First-principles data

Compound & Space group & Case & Method & Remark & Highest-frequency Γ mode without LO–TO splitting [cm⁻¹] \\
\hline
ZnBeSeTe & P3m1, #156 & under 1 GPa pressure & DFT-PBEsol & without LO-TO splitting & 520 \\
Ag$_{4}$SrBaGe$_{2}$Si$_{2}$ & Amm2, #38 & +4.5% biaxial strain parallel to (001) & SevenNet-l3i5 (machine-learned potential) & without LO-TO splitting & 323 \\
Hg$_{2}$MgTe$_{3}$ & Imm2, #44 & under 2 GPa pressure & PET-OMat-S (machine-learned potential) & without LO-TO splitting & 257 \\
fluorite-type SrCl2 & Fm-3m & -2.4% uniaxial strain along [110], other dimensions held & rev-vdW-DF2 & without LO-TO splitting & 195 \\
Ir$_{2}$TiGe & Fm$\bar{3}$m, #225 & - & PET-OMat-S (machine-learned potential) & without LO-TO splitting & 199 \\
CaSc2O4 & P21/m & - & rigid-ion Morse (force field) & without LO-TO splitting & 795 \\
GaSiSb & P$\bar{3}$m1, #164 & - & DFT (LDA) & without LO-TO splitting & 412 \\
Zr2AlC MAX phase & P63/mmc & - & DFT-PBEsol & without LO-TO splitting & 584 \\
Hg$_{3}$Yb & P6$_{3}$/mmc, #194 & - & DFT (r2SCAN) & without LO-TO splitting & 104 \\
C4H20MnN2O10S2 & P-1 & - & r2SCAN+U+rVV10 & without LO-TO splitting & 3459 \\
PtNiSi4 & R-3m & - & DFT-PBEsol & without LO-TO splitting & 368 \\
MgLaRu2Ge2 & P4mm & - & PET-OMat-S (machine-learned potential) & without LO-TO splitting & 258 \\